Simulation summary

Calculations on orthorhombic Sr$_{2}$AgMg (space group Amm2) with HSE06 (remark: doubtful: it relaxed to a cell whose proportions differ from the given one's by over 8%) yield a conventional cell volume (8 atoms) of 290.6 Å³.